Formula & Space group & Theory & Theoretical density [g/cc] & Signed distance to the hull of all other phases (positive above) [meV/atom] & Cohesive energy [eV per atom] & Total density of states (TDOS) at E_F [per eV per atom] \\
\hline
Sr2P & P-3m1 & r²SCAN & 2.64 & 50 & 3.34 & 0.42 \\